[r²SCAN+rVV10] C₂₆H₃₄Ag₂N₁₀O₆ [P-1]: formation energy relative to the convex hull = 152 meV atom⁻¹, cohesive energy per atom = 4.75 eV/atom, volumetric mass density = 1.90 g/cm^3